First-principles data

crystal & symmetry & method & remark & result \\
\hline
Ho2NBrCl2 & C2/m & r2SCAN+rVV10 & - & nearest neighbours (Ho–N) 2.21 Å; nearest neighbours (Ho–Cl) 2.71 Å; nearest neighbours (Ho–Br) 2.86 Å \\
Pt$_{6}$RhNi$_{5}$ & No. 71 & r²SCAN & - & resistivity times mean free path along worst axis 9.55 ×10⁻¹⁶ Ω m²; spin polarisation of current 14 % \\
C$_{13}$H$_{10}$AgF$_{3}$N$_{4}$O$_{3}$S & No. 2 & r2SCAN+rVV10 & - & formation energy -0.30 eV/atom \\
Zn$_{2}$Ti$_{5}$C$_{3}$ & No. 166 & r²SCAN & - & states at the Fermi level 0.39 per eV per atom \\
fcc Al (110)/orthorhombic TlI (001) junction & - & r2SCAN+rVV10 & this method failed a lab check: work of separation & work of separation 0.45 J/m² \\
Ti$_{6}$CrS$_{12}$ & No. 12 & r²SCAN & - & mean Bader basin volume (Cr) 10.2 Å³; mean Bader basin volume (Ti) 8.9 Å³; mean Bader basin volume (S) 24.1 Å³ \\
Zn$_{3}$CaCs$_{4}$F$_{12}$ & No. 166 & r²SCAN & - & elastic constant (C11) 80.5 GPa; elastic constant (C12) 32.7 GPa; elastic constant (C13) 34.1 GPa; elastic constant (C33) 97.6 GPa; elastic constant (C44) 20.9 GPa; elastic constant (C14) -0.3 GPa \\
Sn$_{4}$Pd$_{2}$Ba$_{3}$ & No. 12 & r²SCAN & - & interband ε2 (3 eV) 9.0; interband ε2 (5 eV) 5.6 \\